| compound | symmetry | method | remark | result |
|---|---|---|---|---|
| Ag₂Au₃Co₃ | Pm, monoclinic | r2SCAN meta-GGA | - | total magnetic moment per formula unit 0.00 μB |
| sanguite (KCuCl3) | P21/c | r2SCAN+rVV10 | - | magnetic moment 0.00 μB/formula unit |
| LiIn2PuI6 | R3 | r2SCAN+U | - | total magnetic moment per formula unit 5.0 μB |
| HgMnRb₂F₆ | Fm3̄m, cubic | DFT (PBE) | other calculations of this phase find no net moment | total magnetization 3.0 μB per formula unit |
| AgSr₂ | C2/m, monoclinic | r2SCAN meta-GGA | - | total spin moment 0.00 μB per formula unit |
| Ga₃Cd₃SbSi₂O₁₄ | P321, trigonal | DFT (PBEsol) | - | total magnetic moment 0.00 μB/formula unit |
| Li4NpO5 | I4/m | HISS | other calculations of this phase find no net moment | net magnetic moment 1.0 μB/formula unit |
| Mo₃Zr₃P₂S | P6̄2m, hexagonal | DFT (PBE) | - | total spin moment per formula unit 0.00 μB |
| Pt₃Ca₇ | P6₃mc, hexagonal | r2SCAN meta-GGA | - | magnetic moment 0.00 μB/formula unit |
| N₃O₁₅Zr₄P₂F₁₁ | P1, triclinic | r2SCAN meta-GGA | - | total magnetic moment 0.00 μB per formula unit |
| IrFeGd₂B₄ | P2₁/m, monoclinic | r2SCAN+rVV10 | the magnetic order is undecided | total spin moment 12.66 μB/formula unit |
| AlTa₃C | Pm3̄m, cubic | r2SCAN meta-GGA | the magnetic order is undecided | net magnetic moment 1.14 μB/formula unit |